Calculated properties

| Compound | Symmetry | Method | Reflectivity at 450 nm [%] | Reflectivity at 550 nm [%] | Reflectivity at 633 nm [%] | Reflectivity at 650 nm [%] |
|---|---|---|---|---|---|---|
| Y2RhB6 | Pbam | r2SCAN | 44 | 44 | 44 | 44 |
| K2YHfS4 | P2/m | r2SCAN | 17 | 14 | 11 | 10 |
| Sr2Ir2In | Immm | r2SCAN | 41 | 49 | 51 | 50 |
| Ca4In5Sn2 | P2/m | r2SCAN | 62 | 66 | 68 | 69 |
| ThSb | Fm-3m | r2SCAN+rVV10 | 39 | 30 | 25 | 24 |
| TlPdTe | C2/m | r2SCAN+rVV10 | 52 | 52 | 50 | 50 |
| CaAgZnSn2 | I-4m2 | r2SCAN | 57 | 49 | 48 | 47 |
| AcRh2Sn | R-3m | r2SCAN | 52 | 54 | 52 | 51 |
| La2Ir4GeAs3 | P-4m2 | r2SCAN | 43 | 42 | 45 | 46 |
| ScTi5Fe6 | Immm | r2SCAN | 59 | 59 | 59 | 59 |
| C15 YNi2 | - | r2SCAN | 52 | 64 | 64 | 63 |
| Pd8AuGe2 | Immm | r2SCAN | 56 | 60 | 65 | 65 |
| Pt5GaP | P4/mmm | r2SCAN | 62 | 61 | 61 | 61 |
| Eu2Sc2Sn2O | I4/mmm | r2SCAN | 37 | 42 | 41 | 43 |
| TiNbNi | Fmmm | r2SCAN | 56 | 61 | 65 | 66 |
| ordered LaHf0.5Zr0.5P2 | P2/m | r2SCAN | 37 | 36 | 31 | 30 |